Calculated properties

Within SOGGA11, BaCaPd4Zn4 (Cmmm) is found to have a volume of the conventional unit cell of 425.3 Å³, a number of formula units Z of 2 and a volume per atom of 21.26 Å³.